First-principles data

r2SCAN with HSE06 band edges predicts that the point defect v_S in AgGaSiS4 (space group No. 82) has an emission linewidth at 300 K for hole capture by the -1 charge state of 0.34 eV. r²SCAN gives pyrite-type MgSe2 an electronic dielectric constant of 6.44, an ε_ionic of 3.67, a real part of the refractive index of 2.54, a n_max − n_min of 0.000, a normal-incidence reflectance below the band gap of 0.189 and an electronic part of the polarisability (αel) of 10.4 Å³ per formula unit. r²SCAN predicts that Ag3O (space group No. 162) has a thermal pressure coefficient along the a axis at 300 K of 5.2 MPa/K, a b-axis thermal pressure coefficient at 300 K of 5.2 MPa/K and a thermal pressure slope ∂Pth/∂T along c at 300 K of 5.1 MPa/K. HSE predicts that La4AcN5 (space group No. 71) has a calculated band gap Eg of 0.62 eV. DD-RSH-CAM predicts that the point defect H_i in orthorhombic Sc2W3O12 has an ε(0/+) − Ev of 5.80 eV, an Ec − ε(0/+) of 2.46 eV, an ε(-/0) − Ev of 6.63 eV and an Ec − ε(-/0) of 1.62 eV. r2SCAN+rVV10 predicts that non-crystalline Se52Sb28Ge10S10 (remark: a learned potential made the glass) has an isochoric specific heat capacity from harmonic phonons at 500 K of 0.286 kJ/(kg K) and an isochoric specific heat capacity from harmonic phonons at 600 K of 0.287 kJ/(kg K). r2SCAN+rVV10 gives P4/mmm MnGa(001) on P63/mmc Ti(10-11) a minimum distance across the interface d_min of 2.71 Å. r²SCAN predicts that Sr5Ca (space group No. 59) has a V/N of 54.4 A^3/atom. RPBE predicts that Rh2Si (space group No. 62) has a net spin moment of 0.00 μB/atom. r²SCAN gives the point defect Nb_Mo (site 1 of 3) in TiMo3Al12 (space group No. 8) (on 1 of 6 sublattice sites) (remark: doubtful: the average over energy may be far from the value at the Fermi level itself, and can even change the other way) a density of states within about 0.4 eV of the Fermi energy of 0.361 states/eV per atom. r2SCAN+U gives Ni3MnFe2O8 (space group No. 74) a net spin moment of 0.00 μB/atom. r²SCAN predicts that the (001) Os4ZnAl6Si surface (space group No. 1) has an E_surf of 2.09 J/m2. HSE predicts that MgLa2Y (space group No. 99) (biaxially strained by +0.8% in the (001) plane) has a calculated band gap Eg of 0.00 eV. r2SCAN+U predicts that MgFeO(PO4) (space group No. 9) has a principal component of the electric field gradient at the magnesium site of -2.87 ×10²¹ V/m², a (Vxx − Vyy)/Vzz at the Mg site of 0.29, a magnitude of e²qQ/h at the Mg site of 13.8 MHz, a highest pure quadrupole resonance frequency of magnesium of 4.07 MHz, a principal component of the electric field gradient at the iron site of -17.2 ×10²¹ V/m² and a (Vxx − Vyy)/Vzz at the Fe site of 0.16. r²SCAN gives Pt3Bi2Se2 (space group No. 199) an elastic shear modulus of 14.4 GPa, an E of 40.6 GPa, a Poisson's ratio (μ) of 0.41, a mass density of 12.1 g/cm3, a bulk modulus B of 77.5 GPa and a universal elastic anisotropy (AU) of 1.2. r²SCAN predicts that Pr3Ni6Ga2 (space group No. 229) has a principal component of the electric field gradient at the nickel site of -2.29 ×10²¹ V/m², a (Vxx − Vyy)/Vzz at the Ni site of 0.07, a magnitude of e²qQ/h at the Ni site of 8.96 MHz, a highest pure quadrupole resonance frequency of nickel of 4.49 MHz, a principal component of the electric field gradient at the gallium site of 3.29 ×10²¹ V/m² and a (Vxx − Vyy)/Vzz at the Ga site of 0.00. r2SCAN+rVV10 predicts that InSnAsSe (space group No. 156) has a bulk-to-shear modulus ratio of 1.65, a longitudinal speed of sound of 3.15 km s⁻¹, a transverse sound velocity of 1.82 km s⁻¹, an average speed of sound of 2.02 km s⁻¹, a Debye temperature θD of 196 K and a κ_min of 0.40 W/(m K). r2SCAN+rVV10 gives cubic HfRu(100) deposited on rock-salt MgO(100) a minimum distance across the interface d_min of 2.36 Å and an interface dipole Δ of 1.34 eV. r2SCAN+U shifted to the HSE06 gap gives NaMn2AsO6 (space group R3) a calculated blueshift of the absorption onset from the bandgap of 0.12 eV, a threshold energy for direct absorption of 10 per micrometer of 2.32 eV, a linear absorption coefficient (direct transitions, 589 nm) of 0.00 per μm and an ideal solar conversion efficiency of a 0.5 micron thick PV cell without phonon-assisted absorption of 15.6 %. HSE predicts that the (010) surface of BaNbF7 (space group P21/m) (ending in F over F and BaNbF3, from the bulk band edges) has a surface electron affinity χ of 3.72 eV. r²SCAN predicts that ScAgAuAl (space group No. 216) has an unscreened Drude ħω_p of 4.96 eV, a lowest volume plasmon energy Ep of 12.57 eV, a LSPR quality factor −ε′/ε″ (λ = 633 nm) of 0.14, a solar absorptance of an opaque sample of 44 %, a light transmittance τv of a 10 nm layer of 29 % and an avg. Im ε_inter for λ from 800 to 2500 nm of 23. r²SCAN gives CrSi2 (space group No. 70) (evaluated at temperature T = 300 K) a phonon frequency at which cumulative κ_lat reaches 50% of the total of 181 1/cm and a phonon frequency at which cumulative κ_lat reaches 90% of the total of 338 1/cm. HSE gives Mg_Zn–Na_Zn in zincite (ZnO) (remark: a level of Na_Zn may be missing) a binding energy Eb (EF = Ev + Eg/2, energy cost of separating the pair) of -0.01 eV and a binding energy Eb (n-type limit, EF = Ec, energy cost of separating the pair) of -0.01 eV. r²SCAN gives ScRuB4 (space group Cmmm) (remark: metallic, and in good metals electrons carry most of the heat) a bulk-to-shear modulus ratio of 1.32, a longitudinal speed of sound of 9.39 km s⁻¹, a transverse sound velocity of 5.77 km s⁻¹, an average speed of sound of 6.36 km s⁻¹, a Debye temperature θD of 897 K and a κ_min of 2.6 W/(m K). r2SCAN+rVV10 predicts that C9H8N2S (space group No. 78) has an E_hull of 196 meV/atom, an energy of cohesion of 5.05 eV/atom and a mass density of 1.48 g/cm3. GGA-PBEsol gives Pb4Cd2Se5Te (space group No. 164) a bulk modulus B0 of 57 GPa. G0W0 with spin-orbit coupling gives TlBa2NbO6 (space group No. 166) a calculated band gap Eg of 4.20 eV. r²SCAN predicts that BeHgSi2As4 (space group No. 82) has an elastic shear modulus of 47 GPa and an E of 116 GPa. r²SCAN gives Rb8ZrMo6O24 (space group No. 12) a V/N of 18.3 A^3/atom. r²SCAN predicts that LaAu(CO3)2 (space group C2/c) has an electron Fröhlich coupling constant of 4.61, an electron polaron binding energy Ep of 209 meV, a hole Fröhlich parameter αh of 12.0 and a ⟨ħω_LO⟩ of 43 meV. PET-OMAD-S (machine-learned potential) gives Na2MgZnSTe2 (space group No. 8) a bulk modulus B0 of 23 GPa. r2SCAN+rVV10 predicts that AsN (space group C2/m) has a bulk-to-shear modulus ratio of 1.40, a longitudinal speed of sound of 3.14 km s⁻¹, a transverse sound velocity of 1.90 km s⁻¹, an average speed of sound of 2.10 km s⁻¹, a Debye temperature θD of 219 K and a κ_min of 0.47 W/(m K).